First-principles data

Co2FeRhSe6 in R3, no. 146 / HSE06 / computed band gap: 0.00 eV
dolomite-type BaTi(BO3)2 in R-3, no. 148, F atom occupying an O lattice site (FO) / HSE06 (remark: further charges may be stable; The perfect crystal gains by a distortion that a defect or a carrier set off in another calculation, so it is probably unstable at 0 K, and these numbers are for the undistorted form) / transition level above valence band (+1/0): 3.50 eV / transition level below conduction band (+1/0): 0.73 eV
Ca2LaBiN in P4/mmm, no. 123 / r²SCAN+rVV10 / states at Fermi level with spin-orbit coupling: 0.45 per eV per atom
BiSbAs2 in Pm, no. 6, Si atom occupying an As lattice site (SiAs) (next to 2 Bi and 4 Sb), 1 in 16 / HSE06 / density of states within about 0.4 eV of the Fermi level: 0.134 states/eV per atom